First-principles data

r2SCAN+rVV10 run on InAlTe3 (P21/c) finished: field gradient Vzz (In) = -5.19 ×10²¹ V/m², field gradient's asymmetry (In) = 0.55, quadrupole coupling size (In) = 96.9 MHz, highest NQR line (In) = 15.7 MHz, field gradient Vzz (Al) = 0.79 ×10²¹ V/m², field gradient's asymmetry (Al) = 0.62
r2SCAN meta-GGA run on NbNiPt6 (Fmmm) finished: field gradient Vzz (Nb) = 4.96 ×10²¹ V/m², field gradient's asymmetry (Nb) = 0.07, quadrupole coupling size (Nb) = 38.4 MHz, highest NQR line (Nb) = 6.40 MHz, field gradient Vzz (Ni) = -4.17 ×10²¹ V/m²
r2SCAN meta-GGA run on ZrPt2Ag (P4/mmm) finished: field gradient Vzz (Zr) = 5.12 ×10²¹ V/m², field gradient's asymmetry (Zr) = 0.00, quadrupole coupling size (Zr) = 21.8 MHz, highest NQR line (Zr) = 6.54 MHz, field gradient Vzz (Ag) = 10.4 ×10²¹ V/m², field gradient's asymmetry (Ag) = 0.00
r2SCAN meta-GGA run on Mg2AgAu (P4/mmm) finished: field gradient Vzz (Mg) = -0.02 ×10²¹ V/m², field gradient Vzz (Ag) = -0.39 ×10²¹ V/m², field gradient's asymmetry (Ag) = 0.00